Computed values

r2SCAN+D3(BJ) run on SrBiS2F [P4/nmm, No. 129] finished: unit cell volume (Z = 2) = 225.8 Å³, volume per atom = 22.58 Å³